Calculated properties

AgPN2 [I-42d] by PBEsol → hole effective mass mh* harmonically averaged over directions 1.284 m₀
Ge5SiN8 [R-3m] by r2SCAN → hole effective mass mh* harmonically averaged over directions 0.770 m₀
CCl3F3Pb [C2/m] by HSE06+D3 (remark: doubtful) → hole effective mass mh* harmonically averaged over directions 3.954 m₀
SrAg2S2 [P-3m1] by LDA → hole effective mass mh* harmonically averaged over directions 0.283 m₀
Sr2ZrSnO6 [P21/c] by r2SCAN+D3(BJ)-ATM (remark: doubtful) → hole effective mass mh* harmonically averaged over directions 2.439 m₀
Sc2GeO4 [R-3m] by r2SCAN → hole effective mass mh* harmonically averaged over directions 2.329 m₀
scandium aluminate (ScAlO3) [P21/m] by r2SCAN (remark: doubtful) → hole effective mass mh* harmonically averaged over directions 2.259 m₀
SrAg2O2 [I41/amd] by BEEF-vdW → hole effective mass mh* harmonically averaged over directions 0.671 m₀
Ge2H4O2SSe [Pc] by r2SCAN+D3(BJ) → hole effective mass mh* harmonically averaged over directions 1.034 m₀
CdZn3Se2Te2 [P3m1] by r2SCAN → hole effective mass mh* harmonically averaged over directions 0.299 m₀
BeMg4S5 [R3m] by r2SCAN → hole effective mass mh* harmonically averaged over directions 0.759 m₀
In2ScAlO6 [C2/m] by WC → hole effective mass mh* harmonically averaged over directions 1.289 m₀
Cd2BeZnS2Se2 [Pm] by r2SCAN → hole effective mass mh* harmonically averaged over directions 0.426 m₀, frequency of the highest optical mode at Γ in the computed cell 533.2 1/cm, mixing energy relative to CdZnSSe and CdBeSSe in the Pmn21 structure 5.986 meV atom⁻¹
CdAl4Sb4Te [R3m] by SCAN+rVV10 → hole effective mass mh* harmonically averaged over directions 0.213 m₀
Mo2O2ICl7 [P1] by HLE17 (remark: doubtful) → hole effective mass mh* harmonically averaged over directions 3.511 m₀
SrSnTe2 [R-3m] by HLE17 → hole effective mass mh* harmonically averaged over directions 0.411 m₀
Fr4AuBr3 [Cmmm] by r2SCAN+SOC → hole effective mass mh* harmonically averaged over directions 1.583 m₀
PbN3Cl [P21/m] by PBEsol (remark: doubtful) → hole effective mass mh* harmonically averaged over directions 0.794 m₀
CsInS2 [R-3m] by AM05 (remark: doubtful) → hole effective mass mh* harmonically averaged over directions 0.621 m₀
Ga4Se3S [C2/m], sheet, 2 layers by r2SCAN+rVV10 → hole effective mass mh* harmonically averaged over directions 3.010 m₀
Li2BaSbP [I4mm] by MS-PBEl → hole effective mass mh* harmonically averaged over directions 0.378 m₀
CsRb2Au3Sb2 [R-3m] by WC → hole effective mass mh* harmonically averaged over directions 0.423 m₀, Voigt–Reuss–Hill shear modulus 9.29 GPa, E_Hill 24.07 GPa, elastic tensor component C11 29.66 GPa, elastic tensor component C12 11.13 GPa
SrCu2O2 [I41/amd] by HSE06 → hole effective mass mh* harmonically averaged over directions 0.829 m₀
AsSeBr [P21/m] by r2SCAN+D3(BJ)-ATM → hole effective mass mh* harmonically averaged over directions 1.121 m₀
Mo2SnS2Se4 [P3m1] by HSE06 (remark: doubtful: the gap is so narrow that the bands may be inverted) → hole effective mass mh* harmonically averaged over directions 0.847 m₀
montroydite (mercuric oxide) [Pnma], uniaxial strain ε = -2.4% along [010] by r2SCAN+D4 → hole effective mass mh* harmonically averaged over directions 1.238 m₀, median photon energy of the optical transitions 5.710 eV, total energy per atom referenced to zero strain 1.760 meV atom⁻¹, uniaxial stress (tension positive) -1.216 GPa
Rb3Bi3Te2SSe3 [Cm] by r2SCAN (remark: doubtful) → hole effective mass mh* harmonically averaged over directions 0.812 m₀
BaSn3O4 [P-62c] by r2SCAN → hole effective mass mh* harmonically averaged over directions 0.847 m₀
C4H4AlI3N2 [P-1], lattice fixed to that of C4H4GaI3N2 by r2SCAN+rVV10 (remark: doubtful) → hole effective mass mh* harmonically averaged over directions 2.052 m₀
half-Heusler TiIrAs by MS0 → hole effective mass mh* harmonically averaged over directions 0.375 m₀
CH4N2Se [P-421m], +3% biaxial strain in the (001) plane, other dimensions held by r2SCAN+D3(BJ) (remark: doubtful) → hole effective mass mh* harmonically averaged over directions 2.335 m₀
cobalt(II) iodide (CoI2), 2D form, lattice fixed to that of CdI2 by PBEsol (remark: doubtful: the gap is so narrow that the bands may be inverted) → hole effective mass mh* harmonically averaged over directions 2.871 m₀